DFT results

InGa2AlAs4 (space group Pmm2), under biaxial strain of +2.4% in the (100) plane, other dimensions fixed by DFT-r2SCAN -> strain-induced change in total energy 13.95 meV atom⁻¹, mean in-plane stress (negative in compression) 3.660 GPa